First-principles data

BaMgCr2O8 (space group P-3m1)
functional: r2SCAN+SOC
valence spin splitting: 0.00 meV
valence spin splitting coefficient α: 0.00 eV Å
conduction spin splitting: 0.00 meV
conduction spin splitting coefficient α: 0.00 eV Å

monoclinic Sr6Bi2AsP (space group P2_1/c)
functional: r2SCAN+SOC
valence spin splitting: 0.00 meV
valence spin splitting coefficient α: 0.00 eV Å
conduction spin splitting: 0.00 meV
conduction spin splitting coefficient α: 0.00 eV Å

rhombohedral GaS (space group R3m)
functional: r2SCAN+SOC
valence spin splitting: 0.00 meV
conduction spin splitting: 0.00 meV

tetragonal CaIn2Te4 (space group I-4)
functional: r2SCAN+SOC
valence spin splitting: 290 meV
conduction spin splitting: 0.00 meV
conduction spin splitting coefficient α: 0.19 eV Å